V2WS6 (C2/m) by r2SCAN+rVV10 -> conventional cell volume 324.0 Å³, number of atoms in the cell 18
divanadium trioxide (V2O3) (Iba2) by r2SCAN+U -> conventional cell volume (80 atoms) 832.0 Å³, volume per atom 10.40 Å³
BeFe2(TeO3)4 (Cc) by r2SCAN+U -> conventional cell volume (76 atoms) 1162 Å³
TlBiMo2O6 (Pmm2) by rev-vdW-DF2 -> conventional cell volume (Z = 1) 131.4 Å³, volume per atom 13.14 Å³
diindium selenide (In2Se) (C2/m) by r2SCAN+rVV10 -> conventional cell volume (Z = 4) 321.2 Å³, volume per atom 26.77 Å³
Ti2VB2 (P4/mbm) by LDA -> conventional cell volume 105.5 Å³, number of atoms in the cell 10
MgHfPt2 (Fm-3m) by LAK -> conventional cell volume (16 atoms) 277.6 Å³
C10H6Tl2F4N4 (C2/m) by r2SCAN+D3(BJ) -> conventional cell volume 636.5 Å³, number of atoms in the cell 52
ordered In2Se1.5S1.5 (Cm) by r2SCAN+D3(BJ) -> conventional cell volume 490.1 Å³, number of atoms in the cell 20
ordered Ga0.5Al0.5Sb (P-4m2) by r2SCAN+rVV10 -> conventional cell volume (4 atoms) 115.3 Å³
SrC2 (P42/mnm) by r2SCAN+rVV10 -> conventional cell volume (6 atoms) 122.2 Å³
Si2GeSn (R3m) by PET-MAD-S 1.6 (machine-learned potential) -> conventional cell volume (hexagonal axes) 292.5 Å³, number of formula units Z 3
Na2Ga2SeTe3 (C2) by PET-OMat-S (machine-learned potential) -> conventional cell volume 530.7 Å³, number of formula units Z 2, volume per atom 33.17 Å³
Ni8CuAu3 (P-6m2) by PET-OMat-S (machine-learned potential) -> conventional cell volume (Z = 1) 155.6 Å³
NiPtBe2 (Fm-3m) by PBE -> conventional cell volume (16 atoms) 164.3 Å³
GaAlAs2 (P2/m) by r2SCAN -> conventional cell volume 187.5 Å³, number of formula units Z 2, volume per atom 23.44 Å³